crystal & space group & functional & result & observed \\
\hline
Sc2HfSe4 & C2/m & DFT-r2SCAN & hull distance 52 meV atom⁻¹; E_coh per atom 5.24 eV/atom; density of states at the Fermi level 0.20 per eV per atom; band-structure Sommerfeld coefficient γ_band 3.29 mJ/(mol K²); density 6.03 g/cm^3; formation energy E_f calculated with spin–orbit coupling (SOC) -1.733 eV/atom & - \\
Rb3PaU2Te6 & C2/m & r²SCAN+rVV10 & hull distance 10 meV atom⁻¹; E_coh per atom 4.24 eV/atom; density of states at the Fermi level 0.29 per eV per atom; band-structure Sommerfeld coefficient γ_band 8.2 mJ/(mol K²); density 6.31 g/cm^3; formation energy E_f calculated with spin–orbit coupling (SOC) -1.182 eV/atom & - \\
Ca3Ag4Sn7 & C2/m & DFT-r2SCAN & hull distance 59 meV atom⁻¹; E_coh per atom 3.20 eV/atom; density of states at the Fermi level 0.32 per eV per atom; band-structure Sommerfeld coefficient γ_band 10.6 mJ/(mol K²); density 6.58 g/cm^3; formation energy E_f calculated with spin–orbit coupling (SOC) -0.304 eV/atom & - \\
Y2RhPd & Fm-3m & DFT-r2SCAN & hull distance 17 meV atom⁻¹; E_coh per atom 5.33 eV/atom; density of states at the Fermi level 0.51 per eV per atom; band-structure Sommerfeld coefficient γ_band 4.80 mJ/(mol K²); density 7.78 g/cm^3 & - \\
Zr2VAl3 & R-3m & DFT-r2SCAN & hull distance 0.0 meV atom⁻¹; E_coh per atom 5.00 eV/atom; density of states at the Fermi level 0.22 per eV per atom; band-structure Sommerfeld coefficient γ_band 3.12 mJ/(mol K²); density 4.86 g/cm^3 & - \\
NiFe2Se4 & Cm & DFT-r2SCAN & hull distance 84 meV atom⁻¹; E_coh per atom 3.76 eV/atom; density of states at the Fermi level 0.45 per eV per atom; band-structure Sommerfeld coefficient γ_band 7.35 mJ/(mol K²); density 6.23 g/cm^3 & - \\
SrZnSi & P-6m2 & DFT-r2SCAN & hull distance 24 meV atom⁻¹; E_coh per atom 3.14 eV/atom; density of states at the Fermi level 0.35 per eV per atom; band-structure Sommerfeld coefficient γ_band 2.49 mJ/(mol K²); density 4.19 g/cm^3 & SrZnSi (Ni2In type, P63/mmc): density = 4.13 g/cm³ (direct density measurement) \\
Ti3InBi5 & P6/mmm & r²SCAN+rVV10 & hull distance 91 meV atom⁻¹; E_coh per atom 3.47 eV/atom; density of states at the Fermi level 0.62 per eV per atom; band-structure Sommerfeld coefficient γ_band 13.23 mJ/(mol K²); density 8.59 g/cm^3; formation energy E_f calculated with spin–orbit coupling (SOC) -0.105 eV/atom & - \\